Crystal, Space group, Case, Functional, Remark, Result
Cu3SbTe4, No. 121, "(112) face, slab: large", RPBE, relaxed again to a volume 9% larger than its try's, DFT-RPBE adsorption energy E_ads of H -0.12 eV; *CO adsorption energy ΔE from RPBE -0.54 eV; E_ads(H) − E_ads(CO) (RPBE) 0.42 eV
Mo4AgB4Sb, No. 121, "(001) face, slab: large", RPBE, -, DFT-RPBE adsorption energy E_ads of H 0.85 eV